Computed values

Within r²SCAN+rVV10, BiC3N3H6S6 [P-1] is found to have an electron effective mass mn* (density of states) of 2.9 mₑ, a CB effective density of states at room temperature of 1.2e+20 cm^-3, a gap to the next-higher conduction band of 0.01 eV, a mh* of 5.4 mₑ, a density of states effective mass of holes of 6.2 mₑ and an effective density of states in the valence band at room temperature of 3.8e+20 cm^-3.